Calculated properties

[PET-OMat-S (machine-learned potential)] CuHf in Pm-3m: unit cell volume = 33.81 Å³, number of formula units Z = 1, volume per atom = 16.91 Å³
[DFT-r2SCAN] K3Cu2HP4O14 in P-1: unit-cell volume (24 atoms) = 323.0 Å³
[DFT-r2SCAN] Na2In2SiS6 in Cc: unit cell volume (Z = 4) = 1111 Å³
[PET-OMat-S (machine-learned potential)] Zr2NiIr3 in R-3m: cell volume (hexagonal axes, 18 atoms) = 292.0 Å³
[DFT-PBEsol] PdSiTe in Pca21: unit-cell volume = 235.3 Å³, number of formula units Z = 4
[DFT (LDA)] LaRhGe in Pnma: cell volume V = 230.5 Å³, number of formula units Z = 4
[optB86b-vdW] In2CrTe4 in P-3m1: unit cell volume = 229.0 Å³, number of formula units Z = 1
[DFT (LDA)] Y2S3 in C2/c: conventional cell volume = 479.1 Å³, number of formula units Z = 4, volume per atom = 23.96 Å³
[r2SCAN+U+rVV10] Fe(SO4)(OH) in P-1: unit cell volume = 167.4 Å³, number of formula units Z = 2, volume per atom = 10.46 Å³
[DFT-HSE06] Ca3Al2O6 in R-3: conventional cell volume (hexagonal axes) = 2703 Å³, number of atoms in the cell = 198
[MACE-MPA-0 (machine-learned potential)] Hf3ZrAl2 in P-3m1: unit cell volume = 119.6 Å³, number of formula units Z = 1
[r2SCAN+rVV10] BiScSe3 in Fddd: unit cell volume (80 atoms) = 2170 Å³
[r2SCAN+rVV10] Ba4OCl6 in P63mc: unit cell volume (Z = 2) = 644.2 Å³, volume per atom = 29.28 Å³
[r2SCAN+rVV10] rocksalt CsI: volume of the conventional unit cell (8 atoms) = 453.9 Å³
[DFT-PBEsol] HfCuAg in I4mm: cell volume = 97.81 Å³, number of formula units Z = 2, volume per atom = 16.30 Å³
[r2SCAN+rVV10] Mg3In2I8 in C2/m: volume of the unit cell = 1004 Å³, number of atoms in the cell = 26
[DFT-r2SCAN] BaAl2O4 in C2: cell volume = 417.1 Å³, number of formula units Z = 4
[DFT-PBEsol] Zr3Ag3Cd2 in Pmm2: unit-cell volume (Z = 1) = 155.7 Å³
[Stillinger-Weber (force field)] CdHgSTe in R3m: unit-cell volume (hexagonal axes) = 349.4 Å³, number of atoms in the cell = 12, volume per atom = 29.12 Å³
[DFT-r2SCAN] Sr3Cu4Zn4 in Immm: volume of the conventional unit cell (Z = 2) = 447.9 Å³, volume per atom = 20.36 Å³
[vdW-DF-cx] Ca2AuCu in Fm-3m: volume of the conventional unit cell = 356.1 Å³, number of atoms in the cell = 16, volume per atom = 22.26 Å³
[MACE-MPA-0 (machine-learned potential)] Co3Ag3Cu in Cm: cell volume = 200.8 Å³, number of formula units Z = 2
[DFT-r2SCAN] YTiIrZn in F-43m: unit-cell volume (16 atoms) = 288.2 Å³
[DFT-PBEsol] Hf3VN4 in Pm-3m (remark: not the ground state): cell volume (Z = 1) = 87.18 Å³